[r2SCAN shifted to the HSE06 gap] Ge1 K1 O4 Tl1 in #11: calculated onset above band gap = 0.05 eV, onset of direct absorption at 10 per μm = 3.85 eV, direct absorption at 589 nm = 0.00 per μm, efficiency of an ideal solar cell 0.5 μm thick by direct absorption = 8.3 %
[r2SCAN+rVV10] Br1 I3 Pb3 S1 in #11: elastic constant (C46) = 1.5 GPa
[r2SCAN] In2 Mg1 Sr1 Zn1 in #119: absorption of a small sphere in water (400 to 700 nm) = 16 μm²/μm³, absorption of a small sphere in water (700 to 1350 nm) = 7.4 μm²/μm³
[r2SCAN+rVV10 with HSE06 band edges] I-42d AgInSe2(101) on Fm-3m K2O(110): valence offset (film less substrate) = 0.119 eV, conduction offset (film less substrate) = -2.21 eV
[r2SCAN] Bi1 Cl1 Mo1 O4 in #12: electron effective mass = 1.70 electron masses
[N12] Fe1 Ge2 Mn1 in #123, -2.25% biaxial strain in the (100) plane (remark: doubtful: the cell isn't fully relaxed): magnetic moment = 0.14 μB per atom
[r2SCAN+rVV10] As4 Ba3 Si2 in #15, self-trapped hole polaron (remark: no self-trapped carrier was found): trapping energy = 0.00 eV
[PBEsol] K1 Sc1 Se2 in #166, (11-20) surface plane, 7.9 Å film: surface electron affinity = 2.87 eV
[HSE06] Cu2 Gd1 In1 O4 in #164: calculated band gap = 1.83 eV
[r2SCAN] Cd1 Na1 O4 P1 in #62: hole mass (along b) = 2.9 m_e, hole mass (along a) = 4.3 m_e, hole mass (along c) = 7.2 m_e
[HSE06] tetragonal CsAuI3 perovskite in I4/mmm, (112) surface, ending in I over I and Cs2Au2I2, from the bulk band edges: surface electron affinity = 5.40 eV
[r2SCAN] Ti3VAl2 in Cmmm: volume = 15.8 Å³ per atom